Compound, Symmetry, Method, Result
GaCrV2O6, R3, r2SCAN+U, valence-band effective DOS at 300 K 6.2e+20 cm⁻³; spacing between the uppermost valence band and the next one of like spin 0.00 eV; energy spacing ΔE between the α- and β-spin valence-band tops 1.20 eV
KVHBP2O9, P-1, r2SCAN+U, valence-band effective DOS at 300 K 3.4e+20 cm⁻³; spacing between the uppermost valence band and the next one of like spin 0.06 eV; energy spacing ΔE between the α- and β-spin valence-band tops 1.79 eV
SnTa3(PO4)6, R3, r²SCAN, valence-band effective DOS at 300 K 5.9e+20 cm⁻³
Zn3Ni2Mn4O12, C2/c, r2SCAN+U, valence-band effective DOS at 300 K 2.9e+20 cm⁻³; spacing between the uppermost valence band and the next one of like spin 0.00 eV; energy spacing ΔE between the α- and β-spin valence-band tops 0.67 eV
RaAm(CO3)2F, R-3m, r²SCAN, valence-band effective DOS at 300 K 6.1e+20 cm⁻³; spacing between the uppermost valence band and the next one of like spin 0.00 eV; energy spacing ΔE between the α- and β-spin valence-band tops 1.02 eV
Fe5Ti3O12, P1, r2SCAN+U, valence-band effective DOS at 300 K 7.3e+20 cm⁻³; spacing between the uppermost valence band and the next one of like spin 0.02 eV; energy spacing ΔE between the α- and β-spin valence-band tops 1.05 eV
Rb2Pu3RuO12, P2, r²SCAN, valence-band effective DOS at 300 K 2.3e+20 cm⁻³; spacing between the uppermost valence band and the next one of like spin 0.01 eV; energy spacing ΔE between the α- and β-spin valence-band tops 1.19 eV
ZnNi2O4, Cm, r2SCAN+U, valence-band effective DOS at 300 K 1.1e+20 cm⁻³; spacing between the uppermost valence band and the next one of like spin 0.00 eV; energy spacing ΔE between the α- and β-spin valence-band tops 0.43 eV
RbEuO2, R-3m, r²SCAN, valence-band effective DOS at 300 K 1.2e+20 cm⁻³; spacing between the uppermost valence band and the next one of like spin 0.00 eV; energy spacing ΔE between the α- and β-spin valence-band tops 1.43 eV
Y3CoO6, Cmc21, r2SCAN+U, valence-band effective DOS at 300 K 1.1e+20 cm⁻³; spacing between the uppermost valence band and the next one of like spin 0.00 eV; energy spacing ΔE between the α- and β-spin valence-band tops 0.18 eV
RaVF6, C2/m, r2SCAN+U, valence-band effective DOS at 300 K 5.6e+20 cm⁻³; spacing between the uppermost valence band and the next one of like spin 2.37 eV; energy spacing ΔE between the α- and β-spin valence-band tops 2.46 eV
Mn2Fe3Cr(PO4)6, P1, r2SCAN+U, valence-band effective DOS at 300 K 1.2e+20 cm⁻³; spacing between the uppermost valence band and the next one of like spin 0.16 eV; energy spacing ΔE between the α- and β-spin valence-band tops 0.56 eV